At the r2SCAN+D3(BJ) level, ZrPtS4 (zirconium platinum sulfide) (Cm) shows a ⟨d⟩ from the Pt site to its 6 NNs of 2.457 Å.